First-principles data

formula  space group  case  functional  remark  result  measured
C1 Sb2 Sc6  Fm-3m, no. 225  -  r²SCAN  -  site moments (Sc) 0.30 μB; site moments (C) -0.10 μB; site moments (Sb) -0.05 μB  -
Al1 Mn1 Pt1 Ti1  F-43m, no. 216  at 300 K  r²SCAN  -  frequency below which heat is carried in 100 nm grains (50%) 99 cm-1; frequency below which heat is carried in 100 nm grains (90%) 287 cm-1  -
ordered W0.2Mo0.8Se2  Cm, no. 8  ultrathin sheet, 2 layers  HSEsol  -  calculated smallest direct gap 1.864 eV; hole mass (harmonic mean over directions) 1.190 m_e  bulk W0.2Mo0.8Se2 (alloy, P63/mmc): smallest direct gap = 1.55 eV (single crystal, 300 K, A exciton transition energy, exciton binding not added, piezoreflectance)
Pb3 Se3 Te1 Zn1  R3m, no. 160  -  HSEsol  doubtful: this method may have relaxed the cell to another structure than the given one  calculated smallest direct gap 0.854 eV  -
hexagonal palladium silicide (0001) contact on orthorhombic AlInN2(010) [wurtzite (10-10)]  -  -  r²SCAN+rVV10 with HSE06 band edges  this method failed a lab check: a barrier's change between two metals on one substrate  electron barrier 0.843 eV; hole barrier 1.67 eV  -
Bi2 La1 O6  P-31m, no. 162  -  r²SCAN  -  reflectance (450 nm) 18 %; reflectance (550 nm) 16 %; reflectance (633 nm) 13 %; reflectance (650 nm) 13 %  -
Ir1 Li1 Na2 O4  P2/m, no. 10  -  r²SCAN  -  net moment 0.00 μB/atom  -
H6 Ni2 Th1  P6/mmm, no. 191  -  r²SCAN  -  density 8.22 g/cm³; energy above competing phases -71 meV/atom; cohesive energy 3.65 eV/atom; states at Fermi level 0.26 per eV per atom  -
Cl2 I4 In2 U1  C2/m, no. 12  -  r²SCAN+rVV10  -  hole mass within layers 13 m_e; hole density of states mass 4.5 m_e; effective density of valence states at 300 K 2.4e+20 per cm³; distance to the next valence band of its spin 0.08 eV; distance to the valence top of the other spin 0.60 eV  -
iron(II) titanate  Cc, no. 9  -  r²SCAN+U with the gap of HSE06, with independent particles  -  film's extinction coefficient k at 248 nm 0.77; film's refractive index n at 248 nm 2.73  -
Ni5 Pt1  P4/mmm, no. 123  -  r²SCAN  -  mean interband ε2 from 800 to 2500 nm 37  -
gallium(III) oxide  -  interstitial Si diffusion, β-phase, net charge +4  HSE  In r2SCAN a form with the displaced host atom further from the guest, or the host further rearranged, lies up to 0.2 eV below the lowest compact form; this method missed its lab check  migration barrier (along [0 0 1]) 1.27 eV  -